Calculated properties

* La3NiCu3 in C2/m: DFT-r2SCAN energy above hull (E_hull) 12 meV/atom, cohesive energy per atom 4.21 eV/atom, density of states at the Fermi energy 0.59 per eV per atom, bare electronic specific heat coefficient γ 9.73 mJ/(mol K²), ρ 6.95 g/cm³
* NiNbO4 in I41md: harmonic phonons (r2SCAN, with PBEsol+U's Born charges) first phonon band gap edge ratio from r2SCAN (upper/lower, 1 when there is no gap) 1.11, r2SCAN-calculated energy of zero-point motion 68.9 meV/atom, r2SCAN vibrational entropy at 298 K 106.8 J/(mol K), harmonic vibrational heat capacity at 298 K calculated with r2SCAN 112.8 J/(mol K)
* FeSi2 (iron disilicide) in Fm-3m, (110) surface plane, film thickness 9.4 Å: PBEsol+DMFT Sommerfeld parameter γ 6.504 mJ/(mol K²)
* LaSbTe in Pnma: r2SCAN+rVV10 energy above hull (E_hull) 0.0 meV/atom, cohesive energy per atom 4.67 eV/atom, density of states at the Fermi energy 0.05 per eV per atom, bare electronic specific heat coefficient γ 0.39 mJ/(mol K²), ρ 6.87 g/cm³, SOC-corrected formation energy -1.497 eV/atom
* Chevrel-phase Mo6S8Yb: DFT-r2SCAN energy above hull (E_hull) 0.0 meV/atom, cohesive energy per atom 5.00 eV/atom, density of states at the Fermi energy 0.79 per eV per atom, bare electronic specific heat coefficient γ 28.1 mJ/(mol K²), ρ 6.06 g/cm³, SOC-corrected formation energy -1.039 eV/atom
* AuIn2Mg2PdZr2 in P-4m2: PBEsol+DMFT Sommerfeld parameter γ 8.128 mJ/(mol K²)
* Au2Ga2SrZn in P-3m1: DFT-r2SCAN energy above hull (E_hull) 62 meV/atom, cohesive energy per atom 3.13 eV/atom, density of states at the Fermi energy 0.31 per eV per atom, bare electronic specific heat coefficient γ 4.38 mJ/(mol K²), ρ 9.17 g/cm³, SOC-corrected formation energy -0.508 eV/atom
* Cu3Fe4O12Zn in Im-3: r2SCAN+U energy above hull (E_hull) 156 meV/atom, density of states at the Fermi energy 0.08 per eV per atom, bare electronic specific heat coefficient γ 3.8 mJ/(mol K²), ρ 5.71 g/cm³
* Ir2NbW in P4/mmm: DFT-r2SCAN energy above hull (E_hull) 56 meV/atom, cohesive energy per atom 7.60 eV/atom, density of states at the Fermi energy 0.65 per eV per atom, bare electronic specific heat coefficient γ 6.08 mJ/(mol K²), ρ 17.9 g/cm³, SOC-corrected formation energy -0.429 eV/atom
* GaPtZr4 in I422: DFT-r2SCAN energy above hull (E_hull) 24 meV/atom, cohesive energy per atom 5.87 eV/atom, density of states at the Fermi energy 0.90 per eV per atom, bare electronic specific heat coefficient γ 12.78 mJ/(mol K²), ρ 8.60 g/cm³, SOC-corrected formation energy -0.657 eV/atom
* Sr3Si5 in Cmcm: DFT-r2SCAN energy above hull (E_hull) 32 meV/atom, cohesive energy per atom 4.01 eV/atom, density of states at the Fermi energy 0.39 per eV per atom, bare electronic specific heat coefficient γ 7.36 mJ/(mol K²), ρ 3.42 g/cm³
* Ti4GeAsN2 in P-6m2: DFT-r2SCAN energy above hull (E_hull) 61 meV/atom, cohesive energy per atom 5.73 eV/atom, density of states at the Fermi energy 0.44 per eV per atom, bare electronic specific heat coefficient γ 8.32 mJ/(mol K²), ρ 5.94 g/cm³
* Mo3N4V in P-6m2, strained +3.6% in shear between [0001] and [1-100]: PBEsol+DMFT Sommerfeld parameter γ 8.400 mJ/(mol K²)
* VW4Se10 in R3m: r2SCAN+rVV10 Cv (T = 50 K) 82 J/(mol K), Cv (T = 100 K) 210 J/(mol K), Cv (T = 200 K) 316 J/(mol K), Cv (T = 298 K) 346 J/(mol K), Cv (T = 600 K) 368 J/(mol K), Cv (T = 1000 K) 372 J/(mol K)
* BaPRuSn in P4/nmm: r2SCAN+rVV10 energy above hull (E_hull) 112 meV/atom, cohesive energy per atom 4.82 eV/atom, density of states at the Fermi energy 0.34 per eV per atom, bare electronic specific heat coefficient γ 3.20 mJ/(mol K²), ρ 6.40 g/cm³, SOC-corrected formation energy -0.833 eV/atom
* Ge4La4N4PdPt3 in I-42m: PBEsol+DMFT Sommerfeld parameter γ 11.39 mJ/(mol K²)